Crystal	Symmetry	Method	Real part of the dielectric constant at a wavelength of 633 nm	Imaginary part of the dielectric constant at a wavelength of 633 nm
WMg<sub>2</sub>B<sub>6</sub>	P6/mmm	r2SCAN	8.9	1.3
Al<sub>2</sub>BaSi<sub>2</sub>	I4/mmm	r2SCAN	18	11
Zn<sub>8</sub>Au<sub>3</sub>Sr<sub>3</sub>	C2/m	r2SCAN	-14	16
Ga<sub>2</sub>AgRh<sub>2</sub>	P4/mbm	r2SCAN	-8.4	13
ordered Ba<sub>0.5</sub>Sr<sub>0.5</sub>Ag<sub>5</sub>	Pmmm	r2SCAN	-13	7.4
Ni<sub>2</sub>FeTi<sub>3</sub>	P4/mmm	r2SCAN	5.9	16
BaYMn2O5	P4/mmm	r²SCAN+U	3.1	0.16
TcRe	P-6m2	r2SCAN	2.0	29
Y<sub>3</sub>LiS<sub>4</sub>	Pm-3m	r2SCAN	-2.0	1.9